Computed values

1. Y5Ge3 on top of AlGaSb2(001): r2SCAN interfacial energy -0.26 J m-2
2. ScAl3 on top of AlN(0001): r2SCAN interfacial energy 1.86 J m-2
3. Sc on ZnO(10-10): r2SCAN interfacial energy -9.99 J m-2
4. Rh2Si on InAs(001): r2SCAN interfacial energy 1.11 J m-2
5. MoSi2 on top of InAs(110): r2SCAN interfacial energy 1.87 J m-2
6. Ti2In5 on top of 4H-SiC(000-1): r2SCAN interfacial energy 1.48 J m-2
7. Hf2Au on top of ZnTe(110): r2SCAN interfacial energy 0.62 J m-2
8. TiGe2 on top of Ge(001): r2SCAN interfacial energy 1.20 J m-2
9. NbB2 on Ga2AsP(001): r2SCAN interfacial energy 1.13 J m-2
10. Au2Ga on top of Si(001): r2SCAN interfacial energy 0.55 J m-2
11. Zr5Pb3 on top of AlN(0001): r2SCAN interfacial energy 1.96 J m-2
12. PdCoO2 on top of AlP(110): r2SCAN interfacial energy -2.77 J m-2
13. Y5Si3 on top of GaN(000-1): r2SCAN interfacial energy 0.31 J m-2
14. Pt2Ge on top of Si(001): r2SCAN interfacial energy -0.79 J m-2
15. Sc5Si3 on top of Si(111), with Al segregation: r2SCAN interfacial energy 0.51 J m-2
16. PdTe on GaN(000-1): r2SCAN interfacial energy 1.48 J m-2
17. TiNi3 on top of AlN(0001): r2SCAN interfacial energy 2.12 J m-2
18. PdSi on top of InP(110): r2SCAN interfacial energy 0.75 J m-2
19. MoSi2 on top of Si(110), with In segregation: r2SCAN interfacial energy 1.74 J m-2
20. YIr on top of BeTe(001): r2SCAN interfacial energy -0.21 J m-2